Computed values

Within DFT-r2SCAN, Ba2NdNbO6 (space group C2/m) is found to have a Fröhlich polaron constant α of conduction electrons of 2.82, an e⁻ polaron binding energy of 191 meV, a polaronic electron mass of 1.6 mₑ and an average LO phonon energy of 65 meV.

Within DFT-r2SCAN, monoclinic CsZn4(BO3)(PO4)2 (space group P2_1/m) is found to have a Fröhlich polaron constant α of conduction electrons of 3.36, an e⁻ polaron binding energy of 142 meV, a polaronic electron mass of 1.0 mₑ, a hole polaron coupling constant (Froehlich alpha) of 15.3 and an average LO phonon energy of 40 meV.